Computed values

AgBiSn3Te5 (Cm), temperature: 600 / PET-OMAD, anharmonic (SCPH), on a structure that the potential relaxed and DFT didn't / vibrational free energy at 600 K from SCPH with a machine-learned potential -271.7 meV per atom / vibrational entropy at 600 K by SCPH in a learned potential 685 J/(mol K)